Calculated properties

Ba3CoRu2O9 (space group No. 164) | r2SCAN+U | isochoric heat capacity (50 K): 52 J/(mol K) | isochoric heat capacity (100 K): 142 J/(mol K) | isochoric heat capacity (200 K): 255 J/(mol K) | isochoric heat capacity (298 K): 306 J/(mol K) | isochoric heat capacity (600 K): 354 J/(mol K) | isochoric heat capacity (1000 K): 366 J/(mol K)